Simulation summary

Calculations on Ba2Zn7Ge [P-4m2] with PBEsol yield a formation energy per atom of -0.21 eV atom⁻¹.
Calculations on Sr<sub>2</sub>NiPt<sub>2</sub> [Immm] with r²SCAN yield a bulk modulus B of 82 GPa.
With r²SCAN, we obtain for a (100)-oriented surface of Pd<sub>2</sub>As [Cmc2<sub>1</sub>] (top layer Pd<sub>2</sub>As, then Pd<sub>2</sub>As) a direction-averaged surface stress (tensile positive) of 0.9 N/m.
With HSE06, we obtain for RaFe<sub>2</sub>(P<sub>2</sub>O<sub>7</sub>)<sub>2</sub> [P-1] a calculated min. direct gap of 4.13 eV and a calculated electronic band gap E<sub>g</sub> with SOC included of 4.11 eV.
With r2SCANh, we obtain for LiNbO3-type zinc metastannate a formation energy per atom of -1.75 eV atom⁻¹.
With r2SCAN+rVV10, we obtain for Zn<sub>2</sub>SeS [P-4m2] a formation energy per atom of -0.89 eV atom⁻¹.
Calculations on MnGa<sub>4</sub>O<sub>8</sub> [C2/m] with r2SCAN+U yield a J<sub>s</sub> of 0.25 T.
Calculations on Cs<sub>2</sub>SbF<sub>8</sub> [C2/m] with r²SCAN yield an energy separation to the next valence band of the same spin of 0.15 eV and an energy spacing ΔE between the α- and β-spin valence-band tops of 0.39 eV.
With r2SCAN+U, we obtain for Bi<sub>2</sub>NiPtO<sub>6</sub> [R3] a vib. free energy (50 K) of 56 meV per atom, a vib. free energy (100 K) of 54 meV per atom, a vib. free energy (200 K) of 42 meV per atom, a vib. free energy (298 K) of 21 meV per atom, a vib. free energy (600 K) of -79 meV per atom and a vib. free energy (1000 K) of -269 meV per atom.
With r2SCAN+rVV10, we obtain for Ba<sub>2</sub>SrAl<sub>2</sub>P<sub>4</sub> [C2/m] a formation energy per atom of -1.16 eV atom⁻¹.
With r2SCAN+rVV10, we obtain for Sr3BiSe4 [I4/mmm] a Sr 4d partial density of states at the Fermi level per eV per Sr atom of 0.005, a Bi 6s partial density of states at the Fermi level per eV per Bi atom of 0.010, a Bi 6p partial density of states at the Fermi level per eV per Bi atom of 0.62 and a Se 4p partial density of states at the Fermi level per eV per Se atom of 0.045.
Calculations on CuSnO(AsO<sub>4</sub>) [C2/c] with HSE06 yield a calculated band gap of 0.73 eV.
Calculations on GeCl<sub>2</sub>·2H<sub>2</sub>O [P2<sub>1</sub>/c] with r2SCAN+rVV10 yield a volume of 13.8 Å³/atom.
With r2SCAN+rVV10, we obtain for barium thioaluminate [P4/nbm] (for T = 600 K) a median group velocity of heat-carrying phonons along the direction of lowest thermal conductivity of 1.7 km/s and a κ-weighted median phonon lifetime for transport along the least conductive direction of 7.4 ps.
Calculations on C8H10Br2N6O2Zn [P-1] with r2SCAN+rVV10 yield a mean Bader atomic volume of zinc of 12.0 Å³, a mean Bader atomic volume of carbon of 7.8 Å³, a mean Bader atomic volume of oxygen of 16.9 Å³, a mean Bader atomic volume of nitrogen of 14.4 Å³, a mean Bader atomic volume of hydrogen of 4.2 Å³ and a mean Bader atomic volume of bromine of 39.6 Å³.
Calculations on PdPt2Ag6 [C2/m] with r²SCAN yield an ε<sub>2</sub>^inter(3 eV) of 9.4 and an ε<sub>2</sub>^inter(5 eV) of 4.2.
With HSE06, we obtain for BaV<sub>2</sub>F<sub>7</sub> [P2<sub>1</sub>/c] a maximum absolute site-projected moment within V spheres of 2.21 μB.
Calculations on HfPdCuGa [F-43m] with r²SCAN yield a unit-cell parameter a of 6.271 Å.
Calculations on Ta<sub>5</sub>Mo [P2/m] with r²SCAN yield an ε<sub>2</sub>^inter(0.5 eV) of 134, an ε<sub>2</sub>^inter(0.75 eV) of 54, an ε<sub>2</sub>^inter(1 eV) of 23, an ε<sub>2</sub>^inter(1.25 eV) of 14, an ε<sub>2</sub>^inter(1.5 eV) of 12 and an ε<sub>2</sub>^inter(2 eV) of 15.
Calculations on Sr2PdCuAs2 [P-6m2] with PET-MAD-S 1.6 (machine-learned potential) (remark: without LO-TO splitting) yield a highest-frequency Γ mode without LO–TO splitting of 223 cm⁻¹.
Calculations on K<sub>2</sub>PbThS<sub>4</sub> [P2/m] with r2SCAN+rVV10 shifted to the HSE06 gap yield a n<sub>∞</sub> of 2.34, an electronic part of the relative permittivity (ε<sub>el</sub>) of 5.46, an optical constant n at 589 nm of 2.48, a long-wavelength birefringence of 0.210, a double refraction for 589 nm light of 0.270 and an E<sub>onset</sub> (direct absorption, α = 1/μm) of 3.50 eV.
Calculations on Pd<sub>3</sub>Pb<sub>3</sub>Bi<sub>4</sub> [I-43d] with r2SCAN+rVV10 yield a formation energy per atom of -0.14 eV atom⁻¹.
With r2SCAN+U, we obtain for Rb<sub>2</sub>NaNpF<sub>6</sub> [C2/m] a total magnetic moment per atom of 0.40 μ_B/atom.
With PBEsol+DMFT at 600 K, we obtain for Ca2FeN3 [C2/c] (double counting: following, bands: pbesol, kelvin: 600) a proportion of states on the magnetic ions at the poorer edge of the DMFT band gap, defined as 0 if the gap is absent or set by a broad band of 0.00 %.